crystal & space group & method & result \\
\hline
WC-type CMo & - & DFT (PBE) & volume of the conventional unit cell 20.84 Å³; number of formula units Z 1; volume per atom 10.42 Å³ \\
MnNi2Pd & P4/mmm & DFT (r2SCAN) & unit cell volume 49.89 Å³; number of atoms in the cell 4 \\
ScZrZn4Ga2 & P-6m2 & MACE-MPA-0 (machine-learned potential) & cell volume 134.9 Å³; number of atoms in the cell 8 \\
Ca2O5Ti2 & P4/mmm & MACE-MPA-0 (machine-learned potential) & unit cell volume (9 atoms) 112.8 Å³ \\
InFeTa2O8 & Cm & DFT (r2SCAN) & unit cell volume (24 atoms) 326.3 Å³ \\
As2OTi6 & C2/m & MACE-MPA-0 (machine-learned potential) & conventional cell volume 260.6 Å³; number of formula units Z 2 \\
Al2AsGe4Y3Zn2 & R3m & DFT (r2SCAN) & volume of the conventional unit cell (hexagonal axes, Z = 3) 779.0 Å³ \\
O5SbTa & P4/n & DFT (PBEsol) & conventional cell volume 187.9 Å³; number of formula units Z 2; volume per atom 13.42 Å³ \\